| formula | space group | theory | result |
|---|---|---|---|
| Cr2CoNi2Be20Al5 | I-4m2 | DFT (r2SCAN) | total spin moment 4.56 μB per formula unit |
| Hg2ScTaO6 | R-3, rhombohedral | r2SCAN+rVV10 | total spin moment per formula unit 0.00 μB |
| EuOCl | P4/nmm, tetragonal | r2SCAN+rVV10 | magnetic moment 6.0 μB/formula unit |
| Ta2Mo5 | R-3m, rhombohedral | DFT (r2SCAN) | net moment 0.00 μB/formula unit |